Computed values

With HSE06, we obtain for In2IrNa2O6 (C2/m) a sizes of the largest moments within atomic spheres (Ir) of 0.55 μB. Calculations on monoclinic F4Zr with r²SCAN with spin–orbit coupling yield a r2SCAN gap with the coupling of 5.47 eV. Calculations on BeCu2GeSe4 (I-4) with OFR2 yield an energy of formation of -0.41 eV per atom. Calculations on Mg on Ti's site next to interstitial H in rutile TiO2 (P42/mnm) with HSE06 (remark: sensitive to the host's soft mode; the host may rearrange around Mg_Ti–H_i(+2)) yield a net spin moment (charge +2) of 1 μB. With r²SCAN, we obtain for Ge2ScZr (P2/c) a resistivity times mean free path along worst axis of 44.9 ×10⁻¹⁶ Ω m². Calculations on Mn5O24P6Ti (P1) with r²SCAN+U yield an elastic constant (C44) of 58.5 GPa, an elastic constant (C55) of 56.8 GPa, an elastic constant (C66) of 43.1 GPa, an elastic constant (C14) of -0.2 GPa, an elastic constant (C15) of -1.5 GPa and an elastic constant (C16) of -0.8 GPa. Calculations on PtSe2 on arsenene with r²SCAN+rVV10 with HSE06 band edges (remark: this method failed a lab check: barrier for holes) yield a hole barrier from the lower sheet into the upper of 0.043 eV. With r²SCAN, we obtain for Ag3RhSn4Sr2 (P-4m2) a wavelength (dip in reflectance) of 480 nm and a reflectance (dip in reflectance) of 40 %. Calculations on Sr3SbAs (Pmmn) with r²SCAN+rVV10 yield a hole mass (along b) of 0.37 m_e, a hole mass (along a) of 1.8 m_e and a hole mass (along c) of 9.4 m_e. With r²SCAN, we obtain for Be2S3Zn (Cc) a volume of 16.0 Å³ per atom. Calculations on F4MnSn (C2) with r²SCAN+U+rVV10 yield a mean Bader charge (Mn) of 1.66 e, a mean Bader charge (Sn) of 1.60 e and a mean Bader charge (F) of -0.82 e. Calculations on a complex of a calcium-on-aluminum substitution and a zirconium-on-aluminum substitution in wurtzite AlN (P63mc) with r²SCAN yield a binding energy (positive if they attract) (Ca_Al(+1) + Zr_Al(+1) → Ca_Al–Zr_Al(+2)) of -0.13 eV, a binding energy (positive if they attract) (Ca_Al(0) + Zr_Al(+1) → Ca_Al–Zr_Al(+1)) of 0.23 eV, a binding energy (positive if they attract) (Ca_Al(-1) + Zr_Al(+1) → Ca_Al–Zr_Al(0)) of 0.61 eV and a binding energy (positive if they attract) (Ca_Al(-1) + Zr_Al(0) → Ca_Al–Zr_Al(-1)) of 0.15 eV. Calculations on Ag2O5Sr3 (Immm) with r²SCAN yield a resistivity times mean free path along worst axis of 855 ×10⁻¹⁶ Ω m². Calculations on CoFe2 (I4/mmm) with HISS yield a net moment of 2.65 μB per atom. Calculations on Ca2SiZn (Amm2) with GGA-PBEsol yield a lowest optical phonon at the zone centre (negative if imaginary) of 133.8 cm⁻¹, an electron-phonon coupling constant λ of 0.223 and an electrons' mean free path at 300 K of 8.692 nm. Calculations on InNi5Te (P4/mmm) with LDA yield a density of states within about 0.4 eV of the Fermi level of 0.643 states/eV per atom.